First-principles data

Compound & Space group & System & Theory & Remark & Result \\
\hline
ZrTiGe & I4/mmm, tetragonal & - & DFT-r2SCAN & metallic, and in good metals electrons carry most of the heat & electronic thermal conductivity by Wiedemann Franz at 300 K 17 W/(m K); bulk over shear modulus 1.70; longitudinal sound speed 6.07 km/s; transverse sound speed 3.49 km/s; mean sound speed 3.87 km/s; Debye temperature 438 K; minimum lattice thermal conductivity 1.0 W/(m K) \\
La$_2$Rh$_3$PdSb$_4$ & P$\bar{4}$m2, tetragonal & - & DFT-r2SCAN & - & quadrupole coupling size (Pd) 6.33 MHz; highest NQR line (Pd) 1.90 MHz \\
SrCa$_2$Pd$_2$Pt$_7$ & R$\bar{3}$m, rhombohedral & - & DFT-r2SCAN & - & states at Fermi level with spin-orbit coupling 0.48 per eV per atom \\
HfSSe & P3m1 & at 2 GPa & r²SCAN+D3(BJ) & - & lowest optical phonon at the zone centre (negative if imaginary) 19.52 cm⁻¹ \\
ordered Hg$_{0.5}$Cd$_{0.5}$Se & Pmn2$_1$, orthorhombic & at 300 K & r²SCAN+rVV10 & - & frequency below which heat is carried (50%) 34 cm-1; frequency below which heat is carried (90%) 89 cm-1 \\
Sc$_5$Mg$_4$Pd$_2$ & Pbam, orthorhombic & - & DFT-r2SCAN & - & mean Bader basin volume (Sc) 15.7 Å³; mean Bader basin volume (Mg) 20.5 Å³; mean Bader basin volume (Pd) 37.3 Å³ \\
MgNi$_4$B$_4$ & P4$_2$/n, tetragonal & - & DFT-r2SCAN & - & states at the Fermi level per eV per atom of its element (Ni 3d) 0.59; states at the Fermi level per eV per atom of its element (B 2p) 0.37 \\
ordered K$_{0.5}$Na$_{0.5}$CaBr$_3$ & R3, rhombohedral & on the lattice of KNaSr2Br6 & MACE-MPA-0+D3(BJ) (machine-learned potential) & - & lowest optical phonon at the zone centre (negative if imaginary) 40.35 cm⁻¹ \\
ZrTi5N6 & C2/m & - & DFT-r2SCAN & - & shear modulus 182 GPa; Young's modulus 450 GPa; Poisson ratio 0.24; density 5.77 g/cm³; hydrostatic bulk modulus 284 GPa; universal anisotropy index 0.13 \\
TbCuAl & P$\bar{6}$2m, hexagonal & - & DFT-r2SCAN & - & interband ε2 (3 eV) 13; interband ε2 (5 eV) 7.1 \\
CsLu(SeO$_4$)$_2$ & P$\bar{3}$, trigonal & - & DFT-r2SCAN & - & mean Bader basin volume (Cs) 37.4 Å³; mean Bader basin volume (Lu) 12.0 Å³; mean Bader basin volume (Se) 8.5 Å³; mean Bader basin volume (O) 18.2 Å³ \\
PbZrO$_3$ & R$\bar{3}$c, rhombohedral & - & GW (G₀W₀@r²SCAN) & - & computed band gap 4.10 eV \\
Sr$_7$Sb$_3$N$_2$ & I4/mmm, tetragonal & - & r²SCAN+rVV10 & metallic, and in good metals electrons carry most of the heat & bulk over shear modulus 1.62; longitudinal sound speed 4.23 km/s; transverse sound speed 2.46 km/s; mean sound speed 2.73 km/s; Debye temperature 263 K; minimum lattice thermal conductivity 0.53 W/(m K) \\
alpha-B₃O₆Sm & - & p-type carriers & r²SCAN + SOC & - & Seebeck coefficient at 600 K (doping 1e+18 per cm³) 748 μV/K; Seebeck coefficient at 600 K (doping 1e+19 per cm³) 550 μV/K; Seebeck coefficient at 600 K (doping 1e+20 per cm³) 353 μV/K; Seebeck coefficient at 600 K (doping 1e+21 per cm³) 167 μV/K \\
K$_2$ZrH$_6$ & P$\bar{6}$2m, hexagonal & - & WC & - & hole mass (harmonic mean over directions) 2.696 m_e; shear modulus (Hill average) 23.72 GPa; Young's modulus (Hill average) 58.76 GPa; elastic constant C11 66.64 GPa; elastic constant C12 22.52 GPa \\
AgCu$_2$SbSe$_4$ (213) & I$\bar{4}$2m, tetragonal & - & r²SCAN+rVV10 & - & surface energy 0.46 J/m2 \\